Computed values

Rb2NdSmS4 (P2/m) / r²SCAN+rVV10 (remark: 4f levels left out) / distance to the convex hull: 1 meV per atom / density: 4.31 g/cm3
orthorhombic CsF<sub>6</sub>Li<sub>4</sub>Rb (Cmmm) / PET-MAD-S 1.6 (machine-learned potential) / min. optical phonon freq. at Γ (imag. as negative): 66.23 1/cm
tetragonal CaGeIr<sub>2</sub>Si (I4mm) / hybrid DFT (HSE06) / min. optical phonon freq. at Γ (imag. as negative): 127.3 1/cm
rhombohedral BaO<sub>2</sub>Sr (R-3m) / hybrid DFT (HSE06) / calculated energy gap: 4.01 eV
Ca2P2O7·2H2O (P-1) / DFT (r2SCAN) / Pugh's ratio B/G: 1.72 / longitudinal wave velocity: 5.88 km/s / v<sub>t</sub>: 3.36 km/s / average elastic wave velocity v<sub>m</sub>: 3.74 km/s / T<sub>D</sub>: 500 K / minimum phonon thermal conductivity: 1.4 W/m-K
trigonal BiFeO<sub>6</sub>Sb (P-3), at a temperature of 600 K / r²SCAN+U / κ<sub>lat</sub> (a axis): 3.1 W/m-K / phonon thermal conductivity along b: 3.1 W/m-K / κ<sub>lat</sub> (c axis): 2.5 W/m-K
TaTe4I (P-1) / rev-vdW-DF2 / net magnetic moment μ: 0.00 μB per atom
trigonal Cl<sub>6</sub>FeKRh (P312) / r²SCAN+U+rVV10 / N<sub>v</sub> at 300 K: 1.3e+21 per cm³ / energy offset ΔE to the next same-spin valence band: 0.30 eV / energy distance to the opposite-spin VBM: 0.28 eV
tetragonal Al<sub>2</sub>BeN<sub>4</sub>Si (I-42m), C<sub>N</sub> defect / r²SCAN with HSE06 band edges / 300 K emission peak width (FWHM) for capture of a CBM electron by the 0 charge state: 0.62 eV
Hf4MoSe5Te5 (P3m1) / rev-vdW-DF2 / average volume per atom: 26.2 Å^3/atom
orthorhombic CrV<sub>6</sub>W (Cmmm) / DFT (r2SCAN) / main component V<sub>zz</sub> of the EFG tensor at W: -3.18 ×10²¹ V/m² / electric field gradient asymmetry η at the tungsten nucleus: 0.80
orthorhombic Al<sub>3</sub>AsGa<sub>2</sub>P<sub>4</sub> (Imm2), (010)-plane biaxial strain: +2.4% / DFT (r2SCAN) / average volume per atom: 21.6 Å^3/atom
BaBiAlO4 (P21/m), at 300 K / DFT (r2SCAN) / single-grain lattice thermal conductivity κ<sub>l</sub> (a axis, 100 nm grain): 0.70 W/m-K / κ<sub>L</sub> along b in a single 100 nm grain: 1.4 W/m-K / lattice thermal conductivity κ<sub>L</sub> of an individual 100 nm crystallite along the c axis: 0.82 W/m-K
monolayer WSe2 on VN(100) / r²SCAN+rVV10 / rigid work of separation: 0.573 J/m² / out-of-plane spacing between the 2D layer and the electrode: 3.00 Å / contact work function: 3.79 eV / vacuum level with the sheet relative to that without it: 0.151 eV
trigonal Al<sub>3</sub>In<sub>3</sub>P<sub>2</sub>Sb<sub>4</sub> (P3m1) / DFT (LDA) / average volume per atom: 28.3 Å^3/atom
orthorhombic BaN<sub>2</sub>O<sub>2</sub>Si<sub>2</sub> (Pbcn) / hybrid DFT (HSE06) / calculated energy gap: 4.44 eV [measured: BaN2O2Si2 (phase not stated): band gap 6.6 eV]
TlSc(CO3)2 (C2/c) / hybrid DFT (HSE06) / calculated energy gap: 5.32 eV
(110) tetragonal BeMgP<sub>4</sub>Sn<sub>2</sub> surface (I-4), terminated by P over MgSn, from the bulk band edges / hybrid DFT (HSE06) / surface IP: 5.43 eV
Ba2Si (Pnma), at 600 K / DFT (r2SCAN) / κ<sub>lat</sub> (a axis): 0.55 W/m-K / phonon thermal conductivity along b: 0.57 W/m-K / κ<sub>lat</sub> (c axis): 0.57 W/m-K
monoclinic Al<sub>2</sub>AsGaP<sub>2</sub> (Cm) / DFT-PBEsol / min. optical phonon freq. at Γ (imag. as negative): 94.83 1/cm
Ag3Al5 (P2/m), neutral Al vacancy (next to 3 Ag and 9 Al), 32-atom cell / DFT (LDA) / DOS near E<sub>F</sub> (about ±0.4 eV): 0.331 states/eV per atom
trigonal AcLi<sub>3</sub>Sb<sub>2</sub> (P-3m1) / DFT-PBEsol / average volume per atom: 23.7 Å^3/atom
tetragonal AlMnNi<sub>6</sub> (P4/mmm) / DFT (r2SCAN) / ρλ product along the least favorable axis: 10.2 ×10⁻¹⁶ Ω m² / degree of transport spin polarisation: 50 %
tetragonal Ca<sub>2</sub>SSe (P-4m2) / G0W0+BSE / lowest direct exciton binding energy: 0.467 eV / refractive index n at 589 nm with electron-hole interaction: 2.119